Calculated properties

With HSE06 hybrid DFT, we obtain for cubic NaK3ZrSe4 (P-43m) a theoretical energy gap of 2.57 eV. Calculations on monoclinic CaNbF7 (P21/m) with HSE06 hybrid DFT yield a theoretical energy gap of 6.77 eV. Calculations on tetragonal Ba3Lu2O5Se (P4/mmm) with HSE06 hybrid DFT yield a theoretical energy gap of 3.66 eV. With HISS, we obtain for the (110) facet of tetragonal Sr2CaBN3 (P4/mmm) (10.4 Å thick) a theoretical energy gap of 1.93 eV.